DFT results

* RbH₂Cl₃ (C2/c): HSE06 calculated band gap 6.79 eV
* Rb3Ce2USe6 (C2/m): r2SCAN+rVV10 average Bader charge of Rb 0.79 e, average Bader charge of Ce 1.81 e, average Bader charge of U 1.86 e, average Bader charge of Se -1.31 e
* Ti₃PdAg₂ (P4/mmm): r2SCAN calculated density 7.797 g/cm³, mean distance to the closest neighbouring atom 2.813 Å, cell parameter a 2.852 Å, length of lattice vector c 12.20 Å, mean distance between the Ti site and its first-shell neighbors 2.973 Å
* Pt₇Ni (Fm3̄m), (001) biaxial strain, ε_∥ = +2%, ε_⊥ = 0: r2SCAN (remark: doubtful) net magnetic moment μ 0.47 μB/atom
* Hf3TiSe8 (P1): SevenNet-l3i5+D3(BJ) (machine-learned potential) V/N 21.5 Å³/atom
* KPrPdO₃ (C2/m), at 300 kelvin: r2SCAN cubic force at classical thermal amplitudes (% of harmonic) 19, percentage contribution of four-phonon processes to the scattering of heat-carrying phonons 8, tunnelling contribution as a percentage of thermal conductivity 7
* Ba2ScPuO6 (Fm-3m): HSE06 calculated band gap 2.70 eV
* MoMnIr6 (P-6m2): r2SCAN (remark: not the ground state) calculated density 19.09 g/cm³, mean distance to the closest neighbouring atom 2.695 Å, cell parameter a 5.476 Å, length of lattice vector c 4.370 Å, mean distance d_avg of the 12 nearest atoms from the Ir site 2.717 Å
* HfRhCu₄ (F4̄3m): r2SCAN bulk modulus B_0 186 GPa
* C₁₆H₁₄BN₆Tl (P2₁): HSE06 calculated direct gap E_g^dir 4.03 eV, bandgap calculated with spin–orbit coupling (SOC) 3.97 eV, calculated lowest direct bandgap including spin-orbit interaction 3.99 eV
* L12 ScAl3 (Pm-3m), dilute Ba solute: r2SCAN (remark: it replaces Sc; with a chemical potential of -1.92 eV for the replaced atom) heat of solution with respect to the pure elemental solute 1.89 eV
* Imm2 Cu2GeTe3(121) on Fm-3m Li3Sb(111): r2SCAN+rVV10 (remark: this method failed a lab check: work of separation) work of separation W_sep 0.691 J/m2
* Ca₂Rh₂ZnSn₃ (Cm): r2SCAN orbital-resolved DOS at E_F for Ca 3d (eV⁻¹ per Ca atom) 0.30, orbital-resolved DOS at E_F for Rh 4d (eV⁻¹ per Rh atom) 0.47, orbital-resolved DOS at E_F for Zn 3d (eV⁻¹ per Zn atom) 0.012, orbital-resolved DOS at E_F for Sn 5s (eV⁻¹ per Sn atom) 0.049, orbital-resolved DOS at E_F for Sn 5p (eV⁻¹ per Sn atom) 0.40
* Sc₂ZrN₃ (Immm): r2SCAN+SOC formation energy from the elements -2.16 eV atom⁻¹
* Ca6GaN5 (P63/mcm), Mg on Ga's site, in the growth that favours it most: r2SCAN with HSE06 band edges (remark: further charges may be stable) E_form at the VBM (q = 0) 1.81 eV, E_form at the VBM (q = -1) 2.44 eV
* Pnma PbCl₂(100)/Pnma Ca₃SiO(100) interface: r2SCAN+rVV10 work of separation W_sep 1.08 J/m2, shortest distance across the interface 2.68 Å